DFT results

Within r2SCAN+rVV10, Ba2SrPd (Immm, #71) is found to have an imaginary part of the interband dielectric function at 0.5 eV of 45, an imaginary part of the interband dielectric function at 0.75 eV of 34, an imaginary part of the interband dielectric function at 1 eV of 27, an imaginary part of the interband dielectric function at 1.25 eV of 18, an imaginary part of the interband dielectric function at 1.5 eV of 15 and an imaginary part of the interband dielectric function at 2 eV of 8.6.